Simulation summary

AM05 gives defect chalcopyrite HgIn2Te4 a volume of the conventional unit cell (Z = 2) of 496.6 Å³ and a volume per atom of 35.47 Å³.

MACE-MPA-0 (machine-learned potential) gives AuCuSn (I4/mmm) a unit-cell volume of 226.5 Å³ and a number of atoms in the cell of 12.

PET-OMat-S (machine-learned potential) predicts that AlAu2SnSr (Imm2) has a volume of the unit cell (10 atoms) of 238.3 Å³.

r2SCAN predicts that Cr3Ir4W (I4/mmm) has a cell volume of 224.0 Å³, a number of formula units Z of 2 and a volume per atom of 14.00 Å³.

MACE-MPA-0+D3(BJ) (machine-learned potential) gives Li4OI2 (I4/mmm) a cell volume V of 251.3 Å³ and a number of formula units Z of 2.

CHGNet 0.3.0 (machine-learned potential) gives Co2B (dicobalt boride) (I4/mcm) a unit cell volume of 104.6 Å³, a number of atoms in the cell of 12 and a volume per atom of 8.716 Å³.

PBEsol predicts that ZrTiLiIn (P4mm) has a unit cell volume (4 atoms) of 73.22 Å³ and a volume per atom of 18.31 Å³.

MS0 predicts that AcHO (R-3m) has a unit cell volume (hexagonal axes, 18 atoms) of 313.0 Å³.

HSE06 gives ThNF (P63mc) a unit cell volume (Z = 4) of 189.7 Å³ and a volume per atom of 15.81 Å³.

optB86b-vdW predicts that PbZnSe2 (I-42d) has a unit cell volume of 417.2 Å³, a number of atoms in the cell of 16 and a volume per atom of 26.08 Å³.

PBEsol predicts that Li2TaNbO6 (R3) has a cell volume (hexagonal axes) of 314.8 Å³ and a number of formula units Z of 3.

r2SCAN predicts that Cl2Mn9O8 (P-4m2) has a unit-cell volume (Z = 1) of 277.8 Å³.

HSE06 gives RuB (ruthenium monoboride) (P-6m2) a cell volume V (2 atoms) of 19.72 Å³.

PET-OMAD-S (machine-learned potential) gives AgCrLiO4 (I-4) a cell volume (Z = 2) of 200.3 Å³.

PET-MAD-S 1.6 (machine-learned potential) predicts that Hf3In4N8Zr (I4mm) has a volume of the unit cell of 393.9 Å³ and a number of formula units Z of 2.

PBEsol gives Cr2MnO8Ta (Cmmm) (remark: not the ground state) a conventional cell volume (Z = 2) of 239.5 Å³.